1. Nb2SiO (space group P4/mmm), along: 1 0 1: r2SCAN peak tensile stress σ_max of the ideal crystal 25.9 GPa, ε at σ_max in tension 20 %